DFT results

Crystal	Space group	System	Theory	Defect's deepest level by DD-RSH-CAM, from the nearer band edge [eV]	Anion vacancy's donor level below the conduction-band bottom, by DD-RSH-CAM [eV]
ZnMg5O6	C2/m	V_{O}	the study of a defect in DD-RSH-CAM (on r²SCAN's structures)	3.70	2.88